Compound; Space group; Functional; Result
rhombohedral GeSb4Se4; R-3m; r²SCAN+rVV10; "density 5.75 g/cm³; energy above competing phases 42 meV/atom; cohesive energy 3.07 eV/atom; states at Fermi level 0.00 per eV per atom"
hexagonal Sr7H12Br2; P-6; r²SCAN; "refractive indices for light polarised (across c) 1.948; refractive indices for light polarised (along c) 1.927"